r2SCAN with HSE06 band edges predicts that a F vacancy defect (Vac_F) in HfAg2F6 (P-62m, no. 189) (site 3g at 0.66 0 0.5) has a trap level Et − Ev (+1/-1) of 3.56 eV and a trap depth Ec − Et (+1/-1) of 1.01 eV. HSE06 hybrid DFT gives a F substitutional on O (F_O) in NbLi4KO5 (P-1, no. 2) (site 2i at 0.47 0.16 0.78) a trap level Et − Ev (+1/0) of 4.20 eV and a trap depth Ec − Et (+1/0) of 1.40 eV.